PBEsol gives cubic TaO [Pm3̄m] a density of electronic states g(E) within roughly 0.2 eV on either side of the Fermi level of 0.299 states/eV per atom, a Hill shear modulus of 181.1 GPa, an aggregate Young's modulus Y (VRH) of 448.5 GPa, an elastic constant C11 of 624.7 GPa, an elastic constant C12 of 116.0 GPa and an elastic constant C44 of 143.9 GPa.
PBEsol gives Zr6ReSb2 [P-62m] (wavelength: 633, thickness: 10) a minimum plasma energy over polarizations of 1.86 eV, a second-highest principal plasma energy divided by the highest of 0.50, an optical reflectance for 633 nm light of 53 %, a plasmonic quality factor −ε1/ε2 at 633 nm of 0.00, a lightness index L* of 78 and a colour coordinate a* of -1.
HSE06 gives MgZrF6 [Fm-3m] a computed direct band gap of 9.23 eV and a crystal density of 2.99 g/cm3.
HSE06 gives monoclinic Ag₂GeTe₃ [Cc] a computed bandgap energy of 0.61 eV. Measurements on Ag2GeTe3 (phase not stated) find a band gap of 0.25 eV (electrical).